crystal, symmetry, system, method, remark, result
Ag2 Sb1 Ti1, #123, at the lattice parameters of TiCu2Sb, DFT (PBEsol), -, calculated E_gap 0.00 eV
O9 Sr3 W2, #15, O self-interstitial, HSE06 hybrid DFT, further charges may be stable, trap level Et − Ev (4+/3+) 0.79 eV; trap depth Ec − Et (4+/3+) 3.50 eV; trap level Et − Ev (3+/2+) 1.28 eV; trap depth Ec − Et (3+/2+) 3.02 eV; trap level Et − Ev (2+/0) 1.45 eV; trap depth Ec − Et (2+/0) 2.85 eV
C9H10BrNO4S, #2, -, r2SCAN+rVV10, -, G 4.5 GPa; Young's modulus E 12.0 GPa; negative ratio of transverse to axial strain 0.34; volumetric mass density 1.88 g/cm^3; bulk modulus 11.8 GPa; elastic anisotropy (universal index) 8.0
Ag1 La1 Y1, #63, -, HSE03+SOC, -, density of states N(E) averaged over approximately EF ± 0.2 eV 0.930 states/eV per atom
YPt2Ga, -, "(10-10) film, about 11 Å thick (on the ordered crystal's own axes), with Ni for the outermost Pt", HSE06 hybrid DFT, -, density of states N(E) averaged over approximately EF ± 0.2 eV 0.426 states/eV per atom
"cubic SrTiO3 (100) with a hexagonal TlInS2 (10-12) overlayer, fit 3", -, -, r2SCAN+rVV10 with HSE06 band edges, -, Ev(film) - Ev(substrate) 1.75 eV; Ec(film) - Ec(substrate) -0.804 eV
Cd2 Pt6 Rh3 Zn1, #12, -, MACE-MPA-0 (machine-learned potential), -, K0 204 GPa
TlSe-type InGaTe2, I4/mcm, at 1 GPa, MACE-MPA-0 (machine-learned potential), -, lowest zone-center optical phonon frequency (negative if imaginary) -25.73 cm-1
Y2MnCo2, Immm, -, r2SCAN meta-GGA, -, bulk resistivity times mean free path along the axis where the product is largest 43.0 ×10⁻¹⁶ Ω m²
Sc2Rh5ZnB2, P4/mbm, -, r2SCAN meta-GGA, -, DOS(EF) 0.45 per eV per atom
laurite (RuS2), -, "(111) surface plane, outermost layer 3 S, subsurface S", r2SCAN meta-GGA, -, "surface relaxation Δz of the outer S atoms (relative to the slab center, outward positive) -0.23 angstrom"
MgTiRh2, P4/mmm, -, r2SCAN meta-GGA, -, K0 160 GPa
Fe1 Si3 Y3, #12, -, r2SCAN meta-GGA, -, C11 175 GPa; C12 54.8 GPa; C13 32.1 GPa; C22 178 GPa; C23 56.0 GPa; C33 192 GPa
VPd6Au, P4/mmm, -, r2SCAN meta-GGA, -, modulus of the V atomic spin moment with SO coupling 1.29 μ_B
Au1 Ba2 Co1 N1(100), #123, "outermost layer a half layer of BaAu, subsurface BaCoN", r2SCAN meta-GGA, -, surface energy per unit area 0.66 J/m²
ordered ZnGe0.5Si0.5P2(101), #82, "outermost layer P, subsurface Zn", r2SCAN meta-GGA, -, E_vac − EF 5.54 eV